{"formula": "BiIrO4", "sg": "C2/c", "xc": "r2SCAN", "energy above the hull (EAH) [meV/atom]": 7, "cohesive energy [eV/atom]": 4.50, "density of states at the Fermi energy [per eV per atom]": 0.28, "unrenormalised electronic heat capacity coefficient [mJ/(mol K²)]": 3.96, "mass density [g/cm3]": 10.45, "formation energy with SOC [eV/atom]": -0.982}
{"formula": "Sc₆Ni₅Zn", "sg": "Cmmm, No. 65", "xc": "r2SCAN", "energy above the hull (EAH) [meV/atom]": 12, "cohesive energy [eV/atom]": 4.52, "density of states at the Fermi energy [per eV per atom]": 0.65, "unrenormalised electronic heat capacity coefficient [mJ/(mol K²)]": 18.5, "mass density [g/cm3]": 5.43}
{"formula": "RhIn₃", "sg": "Cmcm, No. 63", "xc": "r2SCAN", "energy above the hull (EAH) [meV/atom]": 40, "cohesive energy [eV/atom]": 3.51, "density of states at the Fermi energy [per eV per atom]": 0.32, "unrenormalised electronic heat capacity coefficient [mJ/(mol K²)]": 3.00, "mass density [g/cm3]": 8.98}
{"formula": "LaHfPd₆", "sg": "P4/mmm, No. 123", "xc": "r2SCAN", "energy above the hull (EAH) [meV/atom]": 5, "cohesive energy [eV/atom]": 5.21, "density of states at the Fermi energy [per eV per atom]": 0.19, "unrenormalised electronic heat capacity coefficient [mJ/(mol K²)]": 3.60, "mass density [g/cm3]": 11.59, "formation energy with SOC [eV/atom]": -0.843}
{"formula": "Sc₂Ni₃Ga₉", "sg": "C2/c, No. 15", "xc": "r2SCAN", "energy above the hull (EAH) [meV/atom]": 38, "cohesive energy [eV/atom]": 3.87, "density of states at the Fermi energy [per eV per atom]": 0.51, "unrenormalised electronic heat capacity coefficient [mJ/(mol K²)]": 16.9, "mass density [g/cm3]": 7.13}
{"formula": "Ba₂AgO₂F₂", "sg": "I4/mmm, No. 139", "xc": "r2SCAN", "energy above the hull (EAH) [meV/atom]": 10, "cohesive energy [eV/atom]": 4.76, "density of states at the Fermi energy [per eV per atom]": 0.08, "unrenormalised electronic heat capacity coefficient [mJ/(mol K²)]": 1.40, "mass density [g/cm3]": 5.97}
{"formula": "ordered Ba₀.₅Ca₀.₅", "sg": "P4/nmm, No. 129", "xc": "r2SCAN", "energy above the hull (EAH) [meV/atom]": 21, "cohesive energy [eV/atom]": 2.04, "density of states at the Fermi energy [per eV per atom]": 0.73, "unrenormalised electronic heat capacity coefficient [mJ/(mol K²)]": 1.73, "mass density [g/cm3]": 2.68}
{"formula": "La2NbIr4Si3", "sg": "P-4m2", "xc": "r2SCAN", "energy above the hull (EAH) [meV/atom]": 20, "cohesive energy [eV/atom]": 6.70, "density of states at the Fermi energy [per eV per atom]": 0.67, "unrenormalised electronic heat capacity coefficient [mJ/(mol K²)]": 15.8, "mass density [g/cm3]": 11.13, "formation energy with SOC [eV/atom]": -1.016}
{"formula": "YZrPd₂", "sg": "Amm2, No. 38", "xc": "r2SCAN", "energy above the hull (EAH) [meV/atom]": 40, "cohesive energy [eV/atom]": 5.26, "density of states at the Fermi energy [per eV per atom]": 0.65, "unrenormalised electronic heat capacity coefficient [mJ/(mol K²)]": 6.16, "mass density [g/cm3]": 7.97}
{"formula": "MgZr₆Al", "sg": "P4/mmm, No. 123", "xc": "r2SCAN", "energy above the hull (EAH) [meV/atom]": 21, "cohesive energy [eV/atom]": 5.07, "density of states at the Fermi energy [per eV per atom]": 0.86, "unrenormalised electronic heat capacity coefficient [mJ/(mol K²)]": 16.24, "mass density [g/cm3]": 5.72}
{"formula": "Na3CeSn2Se6", "sg": "C2/m", "xc": "r2SCAN+rVV10", "energy above the hull (EAH) [meV/atom]": 41, "cohesive energy [eV/atom]": 3.74, "density of states at the Fermi energy [per eV per atom]": 0.45, "unrenormalised electronic heat capacity coefficient [mJ/(mol K²)]": 12.6, "mass density [g/cm3]": 4.95, "formation energy with SOC [eV/atom]": -1.161}
{"formula": "ScPd8", "sg": "I4/mmm", "xc": "r2SCAN", "energy above the hull (EAH) [meV/atom]": 0.0, "cohesive energy [eV/atom]": 4.51, "density of states at the Fermi energy [per eV per atom]": 1.11, "unrenormalised electronic heat capacity coefficient [mJ/(mol K²)]": 23.58, "mass density [g/cm3]": 10.84}
{"formula": "Rb₂SrZn₃F₁₂", "sg": "R3̄m, No. 166", "xc": "r2SCAN", "energy above the hull (EAH) [meV/atom]": 19, "cohesive energy [eV/atom]": 3.72, "density of states at the Fermi energy [per eV per atom]": 0.23, "unrenormalised electronic heat capacity coefficient [mJ/(mol K²)]": 9.7, "mass density [g/cm3]": 4.17}
{"formula": "Ag₄Zn₅Ga₂", "sg": "C2/m, No. 12", "xc": "r2SCAN", "energy above the hull (EAH) [meV/atom]": 69, "cohesive energy [eV/atom]": 2.20, "density of states at the Fermi energy [per eV per atom]": 0.24, "unrenormalised electronic heat capacity coefficient [mJ/(mol K²)]": 6.3, "mass density [g/cm3]": 8.33}
{"formula": "LaY2In", "sg": "Immm", "xc": "r2SCAN", "energy above the hull (EAH) [meV/atom]": 73, "cohesive energy [eV/atom]": 3.95, "density of states at the Fermi energy [per eV per atom]": 1.13, "unrenormalised electronic heat capacity coefficient [mJ/(mol K²)]": 10.68, "mass density [g/cm3]": 5.59}
{"formula": "NiMo₃S₄", "sg": "P1̄, No. 2", "xc": "r2SCAN", "energy above the hull (EAH) [meV/atom]": 45, "cohesive energy [eV/atom]": 4.87, "density of states at the Fermi energy [per eV per atom]": 0.35, "unrenormalised electronic heat capacity coefficient [mJ/(mol K²)]": 6.64, "mass density [g/cm3]": 5.88}
{"formula": "Ge₂Te₃", "sg": "R3̄m, No. 166", "xc": "r2SCAN+rVV10", "energy above the hull (EAH) [meV/atom]": 47, "cohesive energy [eV/atom]": 3.13, "density of states at the Fermi energy [per eV per atom]": 0.52, "unrenormalised electronic heat capacity coefficient [mJ/(mol K²)]": 6.20, "mass density [g/cm3]": 6.36, "formation energy with SOC [eV/atom]": -0.008}
{"formula": "La₂PdPt", "sg": "P2₁/m, No. 11", "xc": "r2SCAN", "energy above the hull (EAH) [meV/atom]": 0.0, "cohesive energy [eV/atom]": 5.48, "density of states at the Fermi energy [per eV per atom]": 0.72, "unrenormalised electronic heat capacity coefficient [mJ/(mol K²)]": 6.80, "mass density [g/cm3]": 9.45, "formation energy with SOC [eV/atom]": -1.051}
{"formula": "CaCu2In", "sg": "Pmma", "xc": "r2SCAN", "energy above the hull (EAH) [meV/atom]": 28, "cohesive energy [eV/atom]": 3.35, "density of states at the Fermi energy [per eV per atom]": 0.39, "unrenormalised electronic heat capacity coefficient [mJ/(mol K²)]": 3.68, "mass density [g/cm3]": 6.12}
{"formula": "LaNiPdGa2", "sg": "P4/nmm", "xc": "r2SCAN", "energy above the hull (EAH) [meV/atom]": 4, "cohesive energy [eV/atom]": 4.39, "density of states at the Fermi energy [per eV per atom]": 0.83, "unrenormalised electronic heat capacity coefficient [mJ/(mol K²)]": 9.85, "mass density [g/cm3]": 8.04}
{"formula": "Hf₃Mn₈Al", "sg": "Cm, No. 8", "xc": "r2SCAN", "energy above the hull (EAH) [meV/atom]": 66, "cohesive energy [eV/atom]": 4.18, "density of states at the Fermi energy [per eV per atom]": 0.69, "unrenormalised electronic heat capacity coefficient [mJ/(mol K²)]": 19.4, "mass density [g/cm3]": 9.01, "formation energy with SOC [eV/atom]": -0.139}
{"formula": "Ba₂Pd₆SnSb", "sg": "C2/m, No. 12", "xc": "r2SCAN", "energy above the hull (EAH) [meV/atom]": 39, "cohesive energy [eV/atom]": 4.11, "density of states at the Fermi energy [per eV per atom]": 0.42, "unrenormalised electronic heat capacity coefficient [mJ/(mol K²)]": 9.9, "mass density [g/cm3]": 7.97, "formation energy with SOC [eV/atom]": -0.660}
{"formula": "Ba6NiPd2Au", "sg": "R3", "xc": "r2SCAN", "energy above the hull (EAH) [meV/atom]": 95, "cohesive energy [eV/atom]": 3.19, "density of states at the Fermi energy [per eV per atom]": 0.65, "unrenormalised electronic heat capacity coefficient [mJ/(mol K²)]": 15.3, "mass density [g/cm3]": 5.34, "formation energy with SOC [eV/atom]": -0.340}
{"formula": "BaNi2Sb2", "sg": "I4/mmm", "xc": "r2SCAN", "energy above the hull (EAH) [meV/atom]": 20, "cohesive energy [eV/atom]": 3.87, "density of states at the Fermi energy [per eV per atom]": 0.54, "unrenormalised electronic heat capacity coefficient [mJ/(mol K²)]": 6.40, "mass density [g/cm3]": 7.21, "formation energy with SOC [eV/atom]": -0.579}